Si₄GeC₃ [No. 215] / CHGNet 0.3.0 (machine-learned potential) / cell volume V (8 atoms) 101.5 Å³
Pd₂Bi [No. 36] / r²SCAN / cell volume V 456.8 Å³ / number of formula units Z 8
Ti₂InC MAX phase / PET-MAD-S 1.6 (machine-learned potential) / cell volume V 120.1 Å³ / number of formula units Z 2
BiCuRuO₅ [No. 15] / r2SCAN+U / cell volume V 422.7 Å³ / number of atoms in the cell 32
Pb2SbVO6 [Pmm2] / SevenNet-0 (machine-learned potential) / cell volume V (10 atoms) 134.8 Å³
PbTaSe₂ [No. 187] / HSE06+D3 / cell volume V (4 atoms) 91.76 Å³
LiAg₂SbS₄ [No. 121] / r²SCAN / cell volume V (Z = 2) 378.2 Å³ / volume per atom 23.64 Å³
InB2As3 [Imm2] / PET-OMat-S (machine-learned potential) / cell volume V (12 atoms) 216.6 Å³
Li2MgZnF6 [P4/mmm] / r2SCAN+D3(BJ) / cell volume V (10 atoms) 118.4 Å³
MoAu₇ [No. 225] / PET-OMat-S (machine-learned potential) / cell volume V (Z = 4) 574.0 Å³
Ti₄V₃N₇ [No. 12] / LDA / cell volume V (28 atoms) 244.7 Å³ / volume per atom 8.740 Å³
Li₅Sn [No. 63] / PBE / cell volume V 423.1 Å³ / number of atoms in the cell 24
GaS [No. 58] / PBEsol / cell volume V 160.2 Å³ / number of atoms in the cell 8 / volume per atom 20.02 Å³
bct Sn [No. 139] / r²SCAN / cell volume V 54.62 Å³ / number of atoms in the cell 2
AcTlSe₂ [No. 166] / r²SCAN / cell volume V (hexagonal axes) 415.1 Å³ / number of atoms in the cell 12
LiCoPO₄ [No. 9] / r2SCAN+U / cell volume V 336.0 Å³ / number of formula units Z 4
CrVO₃F [No. 63] / PBE+U / cell volume V 516.0 Å³ / number of formula units Z 8
La₂CrO₆ [No. 15] / r2SCAN+U / cell volume V (36 atoms) 513.0 Å³
HfPtCu [Cmcm] / r²SCAN / cell volume V (12 atoms) 197.2 Å³
Ca₃CuGa₃Si₂ [No. 189] / r²SCAN / cell volume V (Z = 1) 177.2 Å³
Y₄InGaN₂ [No. 187] / HSE06 / cell volume V 163.6 Å³ / number of formula units Z 1 / volume per atom 20.45 Å³
WMo₂ [No. 69] / PBEsol / cell volume V 185.2 Å³ / number of formula units Z 4
Ba₂Ag₂Cd₂S₅ [No. 12] / PBEsol / cell volume V 514.6 Å³ / number of formula units Z 2
SiC₃ [No. 25] / LDA / cell volume V 89.41 Å³ / number of formula units Z 2